{"formula": "orthorhombic Mg2Pd2Al", "sg": "Immm, No. 71", "xc": "HSEsol", "cell volume V [Å³]": 170.8, "number of atoms in the cell": 10}
{"formula": "monoclinic In5S5Cl", "sg": "P2_1/m, No. 11", "xc": "PET-MAD-S 1.6 (machine-learned potential)", "conventional cell volume [Å³]": 534.4, "number of formula units Z": 2, "volume per atom [Å³]": 24.29}
{"formula": "monoclinic HfTa3Ni3Al5", "sg": "Cm, No. 8", "xc": "r2SCAN", "volume of the unit cell (24 atoms) [Å³]": 349.4}
{"formula": "BaSrSb4O12", "sg": "P2/m", "xc": "MACE-MPA-0 (machine-learned potential)", "unit cell volume [Å³]": 283.2, "number of formula units Z": 1}
{"formula": "Sc2AsS", "sg": "R-3m", "xc": "MACE-MPA-0 (machine-learned potential)", "volume of the unit cell (hexagonal axes, Z = 3) [Å³]": 230.1}
{"formula": "tetragonal HfPdZn4", "sg": "P4/mmm, No. 123", "xc": "N12", "unit cell volume (6 atoms) [Å³]": 91.17}
{"formula": "orthorhombic Pd5Mg3", "sg": "Pbam, No. 55", "xc": "PBE", "unit cell volume (16 atoms) [Å³]": 253.3}
{"formula": "cubic SiSn", "sg": "Fm-3m, No. 225", "xc": "GFN1-xTB (tight binding)", "cell volume V [Å³]": 157.2, "number of atoms in the cell": 8, "volume per atom [Å³]": 19.65}
{"formula": "rhombohedral AgRuO3", "sg": "R-3c, No. 167", "xc": "r2SCAN", "conventional cell volume (hexagonal axes, 60 atoms) [Å³]": 763.8, "volume per atom [Å³]": 12.73}
{"formula": "rhombohedral Cr2SnC", "sg": "R3m, No. 160", "xc": "r2SCAN+rVV10", "unit-cell volume (hexagonal axes) [Å³]": 160.6, "number of formula units Z": 3}
{"formula": "In2CuGa3O6", "sg": "C2/m", "xc": "r2SCAN", "unit cell volume (Z = 2) [Å³]": 291.1, "volume per atom [Å³]": 12.13}
{"formula": "monoclinic Ru4IrRh3Co2", "sg": "C2, No. 5", "xc": "PBEsol", "volume of the conventional unit cell [Å³]": 257.4, "number of formula units Z": 2}
{"formula": "tetragonal LiCuInAlTe4", "sg": "I-4, No. 82", "xc": "PET-MAD-S 1.6+D3(BJ) (machine-learned potential)", "volume of the unit cell (Z = 2) [Å³]": 468.3}
{"formula": "Mg2Co3Ga", "sg": "P63/mmc", "xc": "PBEsol", "volume of the conventional unit cell [Å³]": 161.0, "number of atoms in the cell": 12, "volume per atom [Å³]": 13.42}
{"formula": "tetragonal Ta12O11", "sg": "P4/mmm, No. 123", "xc": "r2SCAN", "unit cell volume [Å³]": 295.3, "number of formula units Z": 1, "volume per atom [Å³]": 12.84}
{"formula": "orthorhombic LaNi4In", "sg": "Cmmm, No. 65", "xc": "r2SCAN", "volume of the conventional unit cell (Z = 2) [Å³]": 190.1}